Simulation summary

1. triclinic Ag5O2(PO4)2 in No. 2: r²SCAN average Bader volume per Ag atom 16.5 Å³, average Bader volume per P atom 2.9 Å³, average Bader volume per O atom 14.1 Å³
2. VO(PO4) in C2/m: r2SCAN+rVV10 principal component of the electric field gradient at the vanadium site -1.37 ×10²¹ V/m², (Vxx − Vyy)/Vzz at the V site 0.35, magnitude of e²qQ/h at the V site 1.72 MHz, max. NQR freq. (V) 0.364 MHz, principal component of the electric field gradient at the phosphorus site 1.41 ×10²¹ V/m², (Vxx − Vyy)/Vzz at the P site 0.81
3. triclinic ZnGa2SeS3 in No. 1: r²SCAN single-crystal elastic constant C44 43.3 GPa, single-crystal elastic constant C55 43.2 GPa, single-crystal elastic constant C66 42.4 GPa, single-crystal elastic constant C14 0.6 GPa, single-crystal elastic constant C15 -3.0 GPa, single-crystal elastic constant C16 2.7 GPa
4. tetragonal Sc4TiNbIn6 in No. 139: WC (remark: doubtful: it includes the strain energy of another functional's geometry) formation energy -0.3 eV per atom
5. monoclinic Pd4Sn in No. 10: SCAN+rVV10 density of electronic states g(E) within roughly 0.4 eV on either side of the Fermi level 0.499 states/eV per atom
6. orthorhombic Sc3Ni4Si4 in No. 71: r²SCAN electron-phonon interaction constant λel-ph 0.26, proportion of the total e-ph coupling strength λ carried by the three lowest-lying branches 15 %, superconducting critical temperature Tc 0.00 K, Tc^aniso 0.00 K, renormalized Sommerfeld coefficient γ0(1 + λep) 13 mJ/(K² mol of formula units), N_↑(EF) + N_↓(EF) 0.41 per eV per atom
7. monoclinic La5Nb2O12 in No. 12: r²SCAN b-axis hole mass mh,b 10 m_0
8. rhombohedral LaGdO2 in No. 166: r²SCAN number of 4f electrons per gadolinium atom in filled states 7.1, DOS-weighted average of E − EF over occupied Gd 4f states -5.60 eV, number of 2p electrons per oxygen atom in filled states 4.8, DOS-weighted average of E − EF over occupied O 2p states -5.79 eV
9. monoclinic C16H14K2N6O5 in No. 5, electrons: HSE06+SOC thermoelectric power at 300 K and a carrier density of 1e+18 cm⁻³ -611 μV/K, thermoelectric power at 300 K and a carrier density of 1e+19 cm⁻³ -413 μV/K, thermoelectric power at 300 K and a carrier density of 1e+20 cm⁻³ -215 μV/K, thermoelectric power at 300 K and a carrier density of 1e+21 cm⁻³ -40 μV/K
10. NaUO2(AsO4) in P-1: r2SCAN+SOC valence-band spin splitting Δv 0.00 meV, k-linear spin-splitting coefficient of the valence band 0.00 eV Å, energy separation of the spin-split conduction bands 0.00 meV, spin-splitting parameter α of the conduction band 0.00 eV Å
11. monoclinic Mn2SnS6 in No. 12: r2SCAN+rVV10 average partial charge on manganese by Bader partitioning 1.35 e, average partial charge on tin by Bader partitioning 1.70 e, average partial charge on sulfur by Bader partitioning -0.73 e
12. monoclinic C10H8AgClN2 in No. 15: r2SCAN+rVV10 distance between the nearest carbon and hydrogen atoms 1.08 angstrom, distance between the nearest carbon and nitrogen atoms 1.34 angstrom, dNN(C–C) 1.38 angstrom, distance between the nearest silver and nitrogen atoms 2.27 angstrom, distance between the nearest hydrogen and chlorine atoms 2.58 angstrom
13. triclinic MgFe(CO3)2 in No. 2: r2SCAN+U specific isochoric heat capacity cv at T = 298 K 0.758 J g⁻¹ K⁻¹
14. tetragonal CoNiSi4 in No. 123, dilute Ga solute: r²SCAN (remark: it replaces Si) solution energy at the solubility limit 0.28 eV, ΔV 3.1 Å³ per solute atom
15. amorphous Ta0.9Er0.1O2.4 on GaN: r2SCAN with hybrid band edges (remark: a learned potential made the glass; 4f levels left out) valence band offset (barrier for holes from GaN into Ta0.9Er0.1O2.4) 1.06 eV
16. Be3ZnS2Se2 in R3m, -3% biaxial strain in the (0001) plane: GGA-PBEsol static dielectric constant κ 8
17. LiRh2Zn3 in Cmmm: r²SCAN ħω_p 4.78 eV, √⟨v_F²⟩ 6.85 ×10⁵ m/s, ρ0λ product 15.6 ×10⁻¹⁶ Ω m², minimum plasma frequency 4.38 eV, largest principal plasma frequency 5.43 eV, electrical resistivity times electron mean free path (ρ·λ) for transport along the best axis 13.2 ×10⁻¹⁶ Ω m²
18. orthorhombic Pt2B in No. 70, neutral Pt vacancy defect, 24-atom simulation cell, B-rich chemical potentials: HSE (remark: doubtful: it includes the strain energy of another functional's geometry) formation enthalpy 1.2 eV
19. triclinic Y2NpPuO8 in No. 2: r2SCAN+U principal component of the electric field gradient at the yttrium site -1.86 ×10²¹ V/m², (Vxx − Vyy)/Vzz at the Y site 0.51
20. orthorhombic BaMo6O10 in No. 62: r2SCAN+U b-axis hole mass mh,b 2.5 m_0, effective mass of holes in the c direction 23 m_0, hole mass along the a-axis 23 m_0
21. (111)-oriented cubic Gd3YO6 surface in No. 206: r²SCAN surface energy 1.0 J/m²
22. tetragonal CsAg5Te3 in No. 136: r2SCAN+rVV10, corrected for spin-orbit coupling formation energy -0.3 eV per atom
23. triclinic YBi7Ti6O24 in No. 1: r²SCAN number of 3d electrons per titanium atom in filled states 2.0, band center ε_3d − E_VBM of occupied Ti states -3.34 eV, number of 2p electrons per oxygen atom in filled states 4.9, band center ε_2p − E_VBM of occupied O states -2.64 eV
24. stoppaniite (Be3Fe2Si6O18): r2SCAN+U V/N 12 A^3/atom
25. orthorhombic FeRuPtAu5 in No. 25: HSE calculated energy band gap 0.0 eV
26. α-NbO2: r2SCAN shifted to the HSE06 gap ordinary refractive index at 589 nm 2.64, nc(589 nm) 3.30
27. tetragonal MnNiIr2 in No. 123: r²SCAN average interband dielectric loss factor ε″ over the 800–2500 nm band 56
28. glassy Sn17.9Al14.6In4O63.6: r2SCAN+rVV10 (remark: a learned potential made the glass) constant-volume specific heat (harmonic approximation, 500 K) 0.544 J g⁻¹ K⁻¹, constant-volume specific heat (harmonic approximation, 600 K) 0.566 J g⁻¹ K⁻¹
29. monoclinic Zr6C3N in No. 5: HSE formation energy -1.1 eV per atom
30. tetragonal HfTaCoSi2 in No. 119: MN12-SX net spin moment 0.5 μB/atom
31. MgGeAs2 in I-42d, at 300 K: r²SCAN third-order anharmonic force in classically sampled thermal configurations as a percent of the harmonic force 18, 4ph percentage of the scattering rate of heat-carrying modes 10, percentage of lattice thermal conductivity from wave-like tunnelling 1
32. monoclinic Sr3Zn2P4 in No. 12: r²SCAN first moment of the normalized phonon density of states 172 1/cm, Debye temperature ΘD based on the mean phonon frequency ⟨ω⟩ 330 K, largest gap in the phonon spectrum 113 1/cm, zero-point vibrational energy 32.0 meV per atom, specific isochoric heat capacity cv at T = 298 K 0.406 J g⁻¹ K⁻¹